Calculated properties

intermetallic Hf4Mo (R-3m) by PBEsol+DMFT => electronic heat capacity coefficient γ 9.740 mJ/(mol K²)
Ca2Pt4Ga3 (Cmce) by r2SCAN => energy above hull 6 meV/atom, cohesive energy 4.91 eV/atom, states at Fermi level 0.33 per eV per atom, unenhanced Sommerfeld coefficient 7.02 mJ/(mol K²), density 11.06 g/cm³, formation energy with spin-orbit coupling -0.940 eV/atom
titanium vanadium oxide (Ti2VO4) (C2/m) by r2SCAN+U, quasi-harmonic to first order, at constant pressure, with the electrons' part, if any => heat capacity at constant pressure at 300 K by r2SCAN+U 134.4 J/(mol K)
ordered BeGe0.5Si0.5P2 (I-4) by a learned potential, harmonic, on a structure that the potential relaxed and DFT didn't => ratio of the lowest phonon gap's upper edge to its lower (1 if there is no gap) by a learned potential 1.13, zero-point energy by a learned potential 68.5 meV per atom, vibrational entropy at 298 K by a learned potential 69.6 J/(mol K)
chromium iron silicide (CrFeSi2) (P21) by r2SCAN, quasi-harmonic to first order, at constant pressure, with the electrons' part, if any => heat capacity at constant pressure at 300 K by r2SCAN 87.6 J/(mol K)
Pt2Mo-type Ni2V, sheared by +4.5% between the [010] and [100] axes by PBEsol+DMFT => electronic heat capacity coefficient γ 8.529 mJ/(mol K²)
intermetallic Hf4MoAl3 (P4/mmm) by r2SCAN => energy above hull 101 meV/atom, cohesive energy 5.54 eV/atom, states at Fermi level 0.52 per eV per atom, unenhanced Sommerfeld coefficient 9.84 mJ/(mol K²), density 9.98 g/cm³, formation energy with spin-orbit coupling -0.308 eV/atom
ordered Cr3Al0.5Ga0.5N (Fm-3m) by PBEsol+DMFT => electronic heat capacity coefficient γ 23.535 mJ/(mol K²)
holmium zinc sulfide (Ho2ZnS4) (Pnma) by r2SCAN => vibrational entropy (50 K) 28.7 J/(mol K), vibrational entropy (100 K) 79.1 J/(mol K), vibrational entropy (200 K) 166.6 J/(mol K), vibrational entropy (298 K) 228.2 J/(mol K), vibrational entropy (600 K) 345.1 J/(mol K), vibrational entropy (1000 K) 433.3 J/(mol K)
cesium silver lanthanum fluoride (Cs3Ag2LaF9) (P-3m1) by r2SCAN => energy above hull 46 meV/atom, cohesive energy 4.10 eV/atom, states at Fermi level 0.21 per eV per atom, unenhanced Sommerfeld coefficient 7.5 mJ/(mol K²), density 5.17 g/cm³
intermetallic Mg2CoSn (P63/mmc) by PBEsol+DMFT => electronic heat capacity coefficient γ 7.352 mJ/(mol K²)
Ti4Sc2Ge3N3 (C2/c) by r2SCAN => energy above hull 54 meV/atom, cohesive energy 5.75 eV/atom, states at Fermi level 0.48 per eV per atom, unenhanced Sommerfeld coefficient 13.6 mJ/(mol K²), density 5.53 g/cm³
zirconium nickel oxide (Zr3NiO) (Cmcm) by PBEsol+DMFT => electronic heat capacity coefficient γ 8.725 mJ/(mol K²)
copper tantalum telluride (Cu3TaTe4) (P-43m) by r2SCAN+rVV10, harmonic, at constant volume => harmonic heat capacity at 298 K by r2SCAN 192.0 J/(mol K)
intermetallic CaCo4In6(001) surface (I-42m), 9.5-Å-thick slab by PBEsol+DMFT => electronic heat capacity coefficient γ 61.85 mJ/(mol K²)
TaNi3 (Pm-3m) by PBEsol+DMFT => electronic heat capacity coefficient γ 31.768 mJ/(mol K²)